Crystal, Space group, Theory, Mean altermagnetic splitting in HSE06 [eV]
PbV4O9, P4/n, HSE06, 0.019